Calculated properties

Calculations on CeNF (#166) with r2SCAN yield a hole mass (harmonic mean over directions) of 1.472 m_e.

Calculations on MgCr5Se8 (I-4m2) with MVS yield a density of states within about 0.4 eV of the Fermi level of 0.291 states/eV per atom, a spin polarisation near the Fermi level of 99.96 % and a largest spin moment on one atom of 3.720 μB.

Calculations on Ag2TeSe3 (#9) with r2SCAN+rVV10 yield a band centre from the Fermi level (filled shells, Se 4p) of -3.42 eV.

Calculations on CrSnTe4 (#74) with r2SCAN+rVV10 yield a field gradient Vzz (Cr) of -0.79 ×10²¹ V/m², a field gradient's asymmetry (Cr) of 0.90, a quadrupole coupling size (Cr) of 2.87 MHz, a highest NQR line (Cr) of 1.61 MHz, a field gradient Vzz (Sn) of -4.05 ×10²¹ V/m² and a field gradient's asymmetry (Sn) of 0.48.

With r2SCAN, we obtain for YNbO2(SeO3)2 (#64) an electron density of states mass of 8.4 m_e, an effective density of conduction states at 300 K of 6.1e+20 per cm³, a distance to the next conduction band of 0.00 eV, a hole mass of 2.1 m_e, a hole density of states mass of 3.0 m_e and an effective density of valence states at 300 K of 1.3e+20 per cm³.

Calculations on Amm2 KNbO3(010) on Pnma GdGaO3(001) with r2SCAN+rVV10 with HSE06 band edges (remark: 4f levels left out) yield a valence offset (film less substrate) of -0.40 eV and a conduction offset (film less substrate) of -2.93 eV.

With r2SCAN+rVV10, we obtain for amorphous Si oxynitride with 56% N (remark: a learned potential made the glass) a density of 2.87 g/cm³.

Calculations on a neutral missing Mo atom in V5Mo4Mn (#123) (Wyckoff position 2h (0.5, 0.5, 0.1), in the Mo-rich limit) with r2SCAN (remark: ends as V on Mo's site beside a vacancy of V) yield a defect formation energy of 3.6 eV.

With r2SCAN, we obtain for C15 SrPt2 a colour CIELAB (L*) of 82, a colour CIELAB (a*) of -3, a colour CIELAB (b*) of 11 and a colour CIELAB (C*) of 12.

With r2SCAN, we obtain for Sr3CrN4 (#61) a bulk over shear modulus of 2.00, a longitudinal sound speed of 5.17 km/s, a transverse sound speed of 2.83 km/s, a mean sound speed of 3.15 km/s, a Debye temperature of 365 K and a minimum lattice thermal conductivity of 0.91 W/(m K).

With r2SCAN, we obtain for Ti5Ga4 (P63/mcm) an interband ε2 (3 eV) of 13 and an interband ε2 (5 eV) of 9.1.

With r2SCAN+rVV10 shifted to the HSE06 gap, we obtain for Tl5I2Cl3 (#12) a computed onset above band gap of 0.12 eV, an onset of direct absorption at 10 per μm of 3.65 eV, a direct absorption at 589 nm of 0.00 per μm and an efficiency of an ideal solar cell 0.5 μm thick by direct absorption of 6.3 %.

Calculations on La5Mo2O12 (#1) with r2SCAN+U shifted to the HSE06 gap yield a computed onset above band gap of 0.12 eV, an onset of direct absorption at 10 per μm of 3.51 eV, a direct absorption at 589 nm of 1.4 per μm and an efficiency of an ideal solar cell 0.5 μm thick by direct absorption of 12.3 %.

With r2SCAN, we obtain for Mg3Ta2O8 (I41/a) a static permittivity of 27.

Calculations on MgK2ZnF6 (#225) with PBEsol yield a static permittivity of 8.

With HSE06, we obtain for interstitial Cd in RbCdCl3 (#62) (remark: further charges may be stable) a transition level above valence band (+2/0) of 3.22 eV and a transition level below conduction band (+2/0) of 1.90 eV.